First-principles data

## Sr$_{2}$GeO$_{4}$ in #14, vanadium incorporated on the Ge sublattice
HSE results
full width at half maximum of the emission band at 300 K for hole capture at charge 0: 0.80 eV

## C in #227, substitutional Bi atom
r²SCAN with HSE06 band edges results
full width at half maximum of the emission band at 300 K for hole capture at charge 0: 0.39 eV

## Tb3ONSe2 in C2/m, N vacancy
r²SCAN with HSE06 band edges results
remark: further charges may be stable
full width at half maximum of the emission band at 300 K for hole capture at charge +1: 0.35 eV

## Tb$_{3}$CuSnS$_{7}$ in #173, N incorporated on the S sublattice, site 2b at 1/3 2/3 0.81
r²SCAN with HSE06 band edges results
remark: further charges may be stable
PL band width W(300 K) for electron capture by the 0 state: 0.37 eV

## zinc-blende GaAs in F-43m, Hf on Ga's site
DD-RSH-CAM results
full width at half maximum of the emission band at 300 K for hole capture at charge 0: 0.19 eV

## Li$_{4}$SeO$_{5}$ in #15, Cu incorporated on the Li sublattice, site 8f at 0.11 0.17 0.44
r²SCAN with HSE06 band edges results
full width at half maximum of the emission band at 300 K for hole capture at charge 0: 0.61 eV

## Sr2(CN2)Cl2 in C2/m, O on Cl's site
r²SCAN with HSE06 band edges results
PL band width W(300 K) for electron capture by the 0 state: 0.74 eV

## sinoite (Si$_{2}$ON$_{2}$), vacant N site
DD-RSH-CAM results
remark: further charges may be stable
PL band width W(300 K) for electron capture by the +1 state: 0.84 eV

## Mg5ZnO6 in C2/m, interstitial O
r²SCAN with HSE06 band edges results
remark: further charges may be stable
full width at half maximum of the emission band at 300 K for hole capture at charge -2: 0.86 eV

## InBr$_{3}$ in #148, Se incorporated on the Br sublattice
r²SCAN+rVV10 with HSE06 band edges results
full width at half maximum of the emission band at 300 K for hole capture at charge -1: 0.40 eV

## LaMg$_{2}$NbN$_{4}$ in #31, Co incorporated on the Mg sublattice
r²SCAN with HSE06 band edges results
PL band width W(300 K) for electron capture by the +1 state: 0.48 eV

## ZnGaON in #29, Li incorporated on the Zn sublattice
r²SCAN with HSE06 band edges results
remark: further charges may be stable
PL band width W(300 K) for electron capture by the 0 state: 0.53 eV

## orthorhombic perovskite CaZrS$_{3}$, Eu incorporated on the Ca sublattice
r²SCAN with HSE06 band edges results
remark: Its formation energy is below zero at every Fermi level, so either the crystal takes up this defect in bulk, or a competing phase that would limit it isn't listed
PL band width W(300 K) for electron capture by the +1 state: 0.28 eV

## Sr$_{2}$Bi$_{2}$O$_{2}$S$_{3}$ in #12, F incorporated on the S sublattice, site 4i at 0.37 0 0.29
r²SCAN with HSE06 band edges results
remark: further charges may be stable
full width at half maximum of the emission band at 300 K for hole capture at charge -1: 0.46 eV

## Ba$_{2}$SrTeO$_{6}$ in #148, Li incorporated on the Sr sublattice
r²SCAN with HSE06 band edges results
PL band width W(300 K) for electron capture by the 0 state: 0.72 eV

## ScTiSbO6 in P-31c, Al on Ti's site
r²SCAN with HSE06 band edges results
remark: further charges may be stable
PL band width W(300 K) for electron capture by the 0 state: 0.71 eV